{"compound": "Ti4V2O11", "space_group": "P-1", "system": "temperature: 300", "method": "Boltzmann equation in r2SCAN+U", "remark": "without scattering by spins", "isotropically averaged lattice contribution to the thermal conductivity at 300 K (DFT+U, r2SCAN functional) [W m⁻¹ K⁻¹]": 4.23, "minimum over directions of the lattice thermal conductivity κ_l at 300 K from Boltzmann transport using r2SCAN with a Hubbard U correction [W m⁻¹ K⁻¹]": 3.76, "ratio of maximum to minimum directional lattice thermal conductivity at 300 K from the Boltzmann transport equation with r2SCAN+U": 1.31}